## pyrochlore Ce2Ti2O7
r2SCAN+U shifted to the HSE06 gap results
α_dir(589 nm): 0.00 per μm
ideal solar conversion efficiency of a 0.5 micron thick PV cell without phonon-assisted absorption: 12.2 %

## LuUF6 (space group Fm-3m)
r2SCAN+U shifted to the HSE06 gap results
α_dir(589 nm): 0.00 per μm
ideal solar conversion efficiency of a 0.5 micron thick PV cell without phonon-assisted absorption: 0.4 %

## γ-CuI (space group F-43m)
r2SCAN+rVV10 shifted to the HSE06 gap results
α_dir(589 nm): 0.00 per μm
ideal solar conversion efficiency of a 0.5 micron thick PV cell without phonon-assisted absorption: 7.7 %

## GdPtSb (space group F-43m)
r2SCAN shifted to the HSE06 gap results
α_dir(589 nm): 30 per μm
ideal solar conversion efficiency of a 0.5 micron thick PV cell without phonon-assisted absorption: 24.1 %